DFT results

* alpha-Ti [P63/mmc]: HSE06 density of states within about 0.4 eV of the Fermi energy 0.686 states/eV per atom
* Laves phase CsBi2: r2SCAN+rVV10 E_form -0.40 eV per atom